Calculated properties

cesium aluminum tungstate in P-3m1, #164
functional: DFT (r2SCAN)
shear modulus μ: 26 GPa
E-modulus: 62 GPa

Cs2 O9 P2 U1 in Pmmn, #59, Cs<sub>i</sub>
functional: r2SCAN with HSE06 band edges
remark: further charges may be stable
zero-phonon line for hole capture in charge state 0: 3.01 eV
E<sub>rel</sub> (h⁺ capture at q = 0): 0.87 eV
mean energy of the phonons coupled to hole capture by a centre of charge 0: 86 meV
classical hole capture barrier from the configuration coordinate diagram (initial charge 0): 1.32 eV
emission peak energy for radiative hole capture in charge state 0: 2.15 eV
luminescence band width at 300 K for capture of a hole by the defect with charge 0: 0.67 eV

ordered YPt<sub>2</sub>Sn<sub>0.5</sub>Ge<sub>1.5</sub> in P-4m2, #115
functional: DFT (r2SCAN)
spectral extent of optical hyperbolicity: 0.00 eV
avg. Im ε<sub>inter</sub> for λ from 800 to 2500 nm: 21

Bi2 Fe1 Pd1 Ti2 in I-42d, #122
functional: DFT (r2SCAN)
second-order elastic constant C<sub>11</sub>: 151 GPa
second-order elastic constant C<sub>12</sub>: 65.6 GPa
second-order elastic constant C<sub>13</sub>: 59.9 GPa
second-order elastic constant C<sub>33</sub>: 153 GPa
second-order elastic constant C<sub>44</sub>: 42.7 GPa
second-order elastic constant C<sub>66</sub>: 35.2 GPa

As1 Ca1 Mg1 P1 Sr1 in Cmc2<sub>1</sub>, #36
functional: r2SCAN with spin–orbit coupling
undoped thermopower S at 900 K with relaxation time inversely proportional to the DOS: -645 uV/K

Cu4 O4 Sn1 in P1, #1
functional: r2SCAN+rVV10
magnetic moment: 0.0 μB per atom

P4 Ta1 in C2/c, #15
functional: DFT (r2SCAN)
E<sub>form</sub>: -0.4 eV per atom

Bi1 Cd1 Na3 O1 in Cmcm, #63, start: HSE06
functional: G0W0 from HSE06 with spin-orbit coupling
energy margin of the topological classification (G0W0): 0.31 eV
E<sub>inv</sub> (G0W0, negative for inverted bands): -0.31 eV
lasting inversion energy from one-shot GW: -0.31 eV